Simulation summary

Crystal  Symmetry  Method  Remark  Result
Li2Mn4Se5  I-4, #82  r2SCAN+rVV10  -  magnetic moment 0.00 μB/formula unit
La6Ni23  Fm-3m, #225  r2SCAN  the magnetic order is undecided  total moment μ_tot 5.17 μB per formula unit
La2C2H  C2/c, #15  r2SCAN  -  magnetic moment 0.00 μB per formula unit
CoGe  P6/mmm, #191  r2SCAN  -  total magnetic moment per formula unit 0.00 μB
ZrNiGa  P-62m, #189  r2SCAN  -  magnetic moment 0.00 μB per formula unit
Cs2MnCl6  Fm-3m, #225  r2SCAN+rVV10  -  net magnetic moment 0.00 μB/formula unit
CdZnGe2As4  I-4  r2SCAN+rVV10  -  net magnetic moment 0.00 μB/formula unit
NbMnSi  P-62m, #189  vdW-DF-cx  other calculations of this phase find no net moment  total magnetic moment per formula unit 0.62 μB
V3S4  C2/m  r2SCAN  -  magnetic moment 0.00 μB per formula unit
Pt4Si  Ccce, #68  r2SCAN  -  total magnetic moment 0.00 μB per formula unit
Li2AuF5  C2/m, #12  r2SCAN  -  net moment per formula unit 0.00 μB
YBi6Sb4As3  R3  r2SCAN+rVV10  -  total magnetic moment 0.00 μB per formula unit
FePO  P21/c, #14  PBEsol  another spin order may be lower  net magnetic moment 1.00 μB per formula unit
Hf7Ti(CN2)16  C2, #5  r2SCANh  -  total magnetic moment per formula unit 0.00 μB
zinc-blende GaP  F-43m  r2SCAN+rVV10  -  net magnetic moment 0.00 μB/formula unit
PdCrS2  R-3m, #166  r2SCAN  -  total magnetic moment 0.00 μB/formula unit